Formula & Symmetry & Method & Phonon-limited resistivity at 300 K [μΩ cm] & Phonon-limited mean free path of electrons at 300 K [nm] \\
\hline
GdMnNi2Cu2 intermetallic & Cmmm & phonons alone in PBEsol, with the spins held in order, at 300 K & 14.70 & 14.7 \\